Calculated properties

[r2SCAN+rVV10 with HSE06 band edges] Cs1 S2 Tm1 [#166], Tm-on-Cs antisite (remark: further charges may be stable): unpaired electrons outside 4f shells (charge +2) = 0.00, unpaired electrons outside 4f shells (charge +1) = 1
[r2SCAN with HSE06 band edges] Dy2O3 [P-3m1], interstitial Dy: unpaired electrons outside 4f shells (charge +3) = 0.00, unpaired electrons outside 4f shells (charge +2) = 1, unpaired electrons outside 4f shells (charge +1) = 2, unpaired electrons outside 4f shells (charge 0) = 1, unpaired electrons outside 4f shells (charge -1) = 0.00
[r2SCAN with HSE06 band edges] Ba1 C4 Mg3 O12 [#155], Nd on the Ba site (remark: further charges may be stable): unpaired electrons outside 4f shells (charge +1) = 0.00, unpaired electrons outside 4f shells (charge -1) = 0.00, unpaired electrons outside 4f shells (charge -2) = 1, unpaired electrons outside 4f shells (charge -3) = 0.00
[r2SCAN with HSE06 band edges] silver indium tungstate [#13], Tm on the Ag site (remark: further charges may be stable): unpaired electrons outside 4f shells (charge +2) = 0.00, unpaired electrons outside 4f shells (charge +1) = 1